{"formula": "monoclinic ordered Rb0.7K0.3Cl", "sg": "Cm", "xc": "r2SCAN+rVV10", "formation energy [eV per atom]": -2.22}
{"formula": "hexagonal KZn4AsTe3", "sg": "P63mc", "xc": "DFT-r2SCAN", "formation energy [eV per atom]": -0.48}
{"formula": "tetragonal LiCuSe", "sg": "P4/nmm", "xc": "DFT-HSE06", "formation energy [eV per atom]": -0.83}
{"formula": "TaNiB", "sg": "P-62m", "xc": "DFT-r2SCAN", "formation energy [eV per atom]": -0.60}